{"formula": "SrAg₆Sb₂", "sg": "P4/mmm", "xc": "r2SCAN", "density of states at the Fermi level [per eV per atom]": 0.30}
{"formula": "Ba₂ZnMoO₆", "sg": "Fm3̄m", "case": "electron transport", "xc": "r2SCAN + SOC", "absolute Seebeck coefficient S(T = 300 K) at doping level N = 1e+18 cm⁻³ [μV/K]": -654, "absolute Seebeck coefficient S(T = 300 K) at doping level N = 1e+19 cm⁻³ [μV/K]": -456, "absolute Seebeck coefficient S(T = 300 K) at doping level N = 1e+20 cm⁻³ [μV/K]": -262, "absolute Seebeck coefficient S(T = 300 K) at doping level N = 1e+21 cm⁻³ [μV/K]": -100}
{"formula": "K4Pu3TiSe8", "sg": "R-3m", "xc": "r2SCAN+rVV10", "ΔEf [eV atom⁻¹]": -1.71}
{"formula": "Ba₃Rh₂IrO₉", "sg": "R3̄m", "xc": "r2SCAN", "intraband plasma frequency [eV]": 0.91, "Fermi velocity vF (rms) [×10⁵ m/s]": 1.02, "λ × ρ0 [×10⁻¹⁶ Ω m²]": 64.4, "ωp,min [eV]": 0.90, "largest principal plasma frequency [eV]": 0.92, "ρλ product along the best axis [×10⁻¹⁶ Ω m²]": 63.5}
{"formula": "YCo2As2", "sg": "I4/mmm", "xc": "r2SCAN", "principal EFG component Vzz at the Y site [×10²¹ V/m²]": -2.12, "asymmetry parameter of the electric field gradient at Y": 0.00, "principal EFG component Vzz at the Co site [×10²¹ V/m²]": -2.80, "asymmetry parameter of the electric field gradient at Co": 0.00, "magnitude of CQ(Co) [MHz]": 28.4, "highest NQR transition frequency for Co [MHz]": 6.10}
{"formula": "MgHgTe₂(112̄0) surface", "sg": "R3m", "xc": "r2SCAN+rVV10", "remark": "on (11−20), O next to Mg, H to Te", "dissociative adsorption energy of H₂O (adjacent fragments) with the functional used in this run [eV]": -0.77}
{"formula": "cubic perovskite potassium cadmium fluoride", "case": "electron transport", "xc": "HSE06 + SOC", "absolute Seebeck coefficient S(T = 600 K) at doping level N = 1e+18 cm⁻³ [μV/K]": -486, "absolute Seebeck coefficient S(T = 600 K) at doping level N = 1e+19 cm⁻³ [μV/K]": -291, "absolute Seebeck coefficient S(T = 600 K) at doping level N = 1e+20 cm⁻³ [μV/K]": -118}
{"formula": "α-arsenic tritelluride(100) surface", "sg": "C2/m", "xc": "r2SCAN", "surface formation energy [J m-2]": 0.07}
{"formula": "Cu₂S₂O₇", "sg": "C2/c", "xc": "r2SCAN", "valence-band separation Ev1 − Ev2 [eV]": 0.02}
{"formula": "PtS₂ (platinum(IV) sulfide)", "sg": "P6₃mc", "case": "2D form, thickness of 4 layers", "xc": "r2SCAN+D3(BJ)", "cleavage energy Ecl [J m-2]": 0.43}
{"formula": "Cu₂GeO₃", "sg": "Cc", "case": "Y(Ge)", "xc": "the study of a defect (r2SCAN, along one configuration coordinate)", "defect emission linewidth (FWHM) at T = 300 K [eV]": 0.24}
{"formula": "HfTiTa₁₄", "sg": "Cmmm", "xc": "r2SCAN", "electron occupation of the 5d subshell per hafnium atom": 3.2, "centre of gravity of the occupied Hf 5d states with respect to the Fermi energy [eV]": -1.68, "electron occupation of the 3d subshell per titanium atom": 2.8, "centre of gravity of the occupied Ti 3d states with respect to the Fermi energy [eV]": -1.17, "electron occupation of the 5d subshell per tantalum atom": 4.0, "centre of gravity of the occupied Ta 5d states with respect to the Fermi energy [eV]": -1.67}
{"formula": "TiTa₅", "sg": "Cmmm", "xc": "r2SCAN", "intraband plasma frequency [eV]": 5.34, "Fermi velocity vF (rms) [×10⁵ m/s]": 3.90, "λ × ρ0 [×10⁻¹⁶ Ω m²]": 7.44, "ωp,min [eV]": 4.83, "largest principal plasma frequency [eV]": 6.14, "ρλ product along the best axis [×10⁻¹⁶ Ω m²]": 5.67}
{"formula": "TiTa₆Mo₅", "sg": "P4/mmm", "xc": "r2SCAN+rVV10", "incompressibility [GPa]": 225}
{"formula": "Mn₅In", "sg": "Cmmm", "xc": "PBEsol", "ΔEf [eV atom⁻¹]": 0.14}
{"formula": "(N2H6)Cl2", "sg": "Pa-3", "xc": "HSE06", "calculated lowest direct bandgap [eV]": 6.92, "calculated band gap with SOC [eV]": 6.88}